Simulation summary

Q: What does r2SCAN give for tetragonal CuHgTe2 in No. 122?
A: The cell volume V (Z = 4) is 472.6 Å³.

Task: estimate the LDA result for tetragonal BaSrNb2O6 in No. 123.
Answer: cell volume V 129.7 Å³, number of formula units Z 1 and volume per atom 12.97 Å³

Q: What does PBE0 give for triclinic CuHf3V8O24 in No. 2?
A: The cell volume V is 483.1 Å³ and the number of atoms in the cell is 36.

Task: estimate the r2SCAN result for Sc6Ru5 in Immm.
Answer: cell volume V 389.2 Å³ and number of atoms in the cell 22

Task: estimate the PET-OMat-S (machine-learned potential) result for orthorhombic MnCoP in No. 62.
Answer: cell volume V (Z = 4) 135.6 Å³

Task: estimate the r2SCAN+rVV10 result for cubic Y4C3 in No. 220.
Answer: cell volume V 483.8 Å³ and number of atoms in the cell 28

Q: What does PET-OMat-S (machine-learned potential) give for orthorhombic TaMo3Au2 in No. 38?
A: The cell volume V is 200.2 Å³, the number of atoms in the cell is 12 and the volume per atom is 16.69 Å³.

Task: estimate the r2SCAN+D3(BJ)-ATM result for trigonal Ga2S2Se in No. 164.
Answer: cell volume V (5 atoms) 113.2 Å³ and volume per atom 22.63 Å³

Q: What does r2SCAN give for monoclinic Sr2BeN2 in No. 12?
A: The cell volume V (Z = 4) is 355.2 Å³.

Q: What does r2SCAN give for base-centered orthorhombic (BCO) TiNi?
A: The cell volume V (8 atoms) is 108.2 Å³ and the volume per atom is 13.52 Å³.

Q: What does r2SCAN+rVV10 give for monoclinic KEu4S5 in No. 12?
A: The cell volume V is 514.0 Å³ and the number of atoms in the cell is 20.

Q: What does r2SCAN give for Nb5SiC6 in P31m?
A: The cell volume V is 152.0 Å³, the number of formula units Z is 1 and the volume per atom is 12.67 Å³.

Q: What does r2SCAN give for tetragonal Zr2Ag in No. 139?
A: The cell volume V is 127.8 Å³ and the number of atoms in the cell is 6.

Q: What does r2SCAN+U+rVV10 give for monoclinic CoSbO2(PO4) in No. 14?
A: The cell volume V is 400.3 Å³ and the number of formula units Z is 4.

Task: estimate the MACE-MPA-0+D3(BJ) (machine-learned potential) result for monoclinic Bi4S3Te3 in No. 12.
Answer: cell volume V 619.5 Å³ and number of formula units Z 2

Q: What does PET-OMAD-S (machine-learned potential) give for WC-type TaAs?
A: The cell volume V (Z = 1) is 34.13 Å³ and the volume per atom is 17.07 Å³.